Computed values

* CoRhCaP2 (I-4m2, No. 119), (100) in-plane biaxial strain of +1.5%, no out-of-plane cell relaxation: PBEsol+DMFT electronic heat capacity coefficient γ 10.690 mJ/(mol K²)
* Co2IrW (Amm2, No. 38): PBEsol+DMFT electronic heat capacity coefficient γ 15.444 mJ/(mol K²)
* Cu2Ni2Co3 (R3m, No. 160): PBEsol+DMFT electronic heat capacity coefficient γ 104.65 mJ/(mol K²)
* Fe2ScY5O2 (Amm2, No. 38), cell parameters taken from Y5ScGa2O2: PBEsol+DMFT electronic heat capacity coefficient γ 33.00 mJ/(mol K²)
* AlMn3Ta2 (Cmmm, No. 65), ε_biax = +2.4% in the (001) plane: PBEsol+DMFT electronic heat capacity coefficient γ 33.012 mJ/(mol K²)
* PbV4SiN2 (P2/m, No. 10): PBEsol+DMFT electronic heat capacity coefficient γ 23.592 mJ/(mol K²)
* AgNi4Se8 (F-43m, No. 216): PBEsol+DMFT electronic heat capacity coefficient γ 25.04 mJ/(mol K²)
* Ru3V (Pm-3m, No. 221): PBEsol+DMFT electronic heat capacity coefficient γ 12.476 mJ/(mol K²)
* RhBaO2 (Cmcm, No. 63): PBEsol+DMFT electronic heat capacity coefficient γ 6.804 mJ/(mol K²)
* Pd7V (I4/mmm, No. 139): PBEsol+DMFT electronic heat capacity coefficient γ 16.432 mJ/(mol K²)
* InAuNi (F-43m, No. 216): PBEsol+DMFT electronic heat capacity coefficient γ 4.761 mJ/(mol K²)
* NbHfPb2O6 (Fm-3m, No. 225): PBEsol+DMFT electronic heat capacity coefficient γ 16.65 mJ/(mol K²)
* CuNi3 (R-3m, No. 166): PBEsol+DMFT electronic heat capacity coefficient γ 69.00 mJ/(mol K²)
* Ni2PtAl5 (I4/mmm, No. 139), cell parameters taken from Fe5PtNi2: PBEsol+DMFT electronic heat capacity coefficient γ 3.344 mJ/(mol K²)
* VMoCr2N4 (P3m1, No. 156), P3m1 chemical order, 9% hetero-pairs: PBEsol+DMFT electronic heat capacity coefficient γ 15.352 mJ/(mol K²)
* FeCo2GaC (P4/mmm): PBEsol+DMFT electronic heat capacity coefficient γ 28.440 mJ/(mol K²)
* GaIr2Mo (P4/mmm, No. 123): PBEsol+DMFT electronic heat capacity coefficient γ 4.308 mJ/(mol K²)
* TiAl2 (I41/amd), at 5 GPa: PBEsol+DMFT electronic heat capacity coefficient γ 2.433 mJ/(mol K²)
* Al7CoTa2Ti2 (Imm2, No. 44), ε_biax = -1% in the (001) plane: PBEsol+DMFT electronic heat capacity coefficient γ 19.88 mJ/(mol K²)
* Cr4ScC4 (I4/m, No. 87): PBEsol+DMFT electronic heat capacity coefficient γ 20.673 mJ/(mol K²)
* ZnPt4Co (P4/mmm, No. 123): PBEsol+DMFT electronic heat capacity coefficient γ 59.688 mJ/(mol K²)
* Zr2TiCo6Sn3 (Immm): PBEsol+DMFT electronic heat capacity coefficient γ 85.12 mJ/(mol K²)
* Sn2VSSe5 (P3m1, No. 156), cell parameters taken from TaSn2SSe5: PBEsol+DMFT electronic heat capacity coefficient γ 44.865 mJ/(mol K²)
* Ag3Ti (P6_3/mmc, No. 194), (0001) in-plane biaxial strain of +2%, no out-of-plane cell relaxation: PBEsol+DMFT electronic heat capacity coefficient γ 21.276 mJ/(mol K²)
* Co5Al (Amm2): PBEsol+DMFT electronic heat capacity coefficient γ 73.44 mJ/(mol K²)
* NiFe2W (P4/mmm, No. 123), at 5 gigapascals: PBEsol+DMFT electronic heat capacity coefficient γ 20.160 mJ/(mol K²)
* CoFeSi (Pnma, No. 62): PBEsol+DMFT electronic heat capacity coefficient γ 19.743 mJ/(mol K²)
* Ta5Nb2 (I4/mmm), -1.5% biaxial strain in the (001) plane: PBEsol+DMFT electronic heat capacity coefficient γ 24.052 mJ/(mol K²)
* AlB2-type NbB2 (P6/mmm, No. 191): PBEsol+DMFT electronic heat capacity coefficient γ 2.610 mJ/(mol K²); vs measured: Sommerfeld coefficient 2.331 mJ/(mol K²)
* CoTi4Zr (110) surface (P4/mmm, No. 123), film thickness 6.3 Å: PBEsol+DMFT electronic heat capacity coefficient γ 28.644 mJ/(mol K²)
* FeB (Cmcm), +2.25% shear strain between [100] and [001]: PBEsol+DMFT electronic heat capacity coefficient γ 28.88 mJ/(mol K²); vs measured: unstrained FeB (Pnma): Sommerfeld coefficient 10.33 mJ/(mol K²)
* Pt2CoRh (11-20) surface (R-3m, No. 166), film thickness 5.4 Å: PBEsol+DMFT electronic heat capacity coefficient γ 70.44 mJ/(mol K²)